Crystal, Symmetry, Method, Interband imaginary permittivity ε″ at 3 eV, Interband imaginary permittivity ε″ at 5 eV
La4CTe2S, "P2/m, #10", r²SCAN+rVV10, 5.1, 8.2
FePd6Te, P4/mmm, r2SCAN meta-GGA, 12, 5.2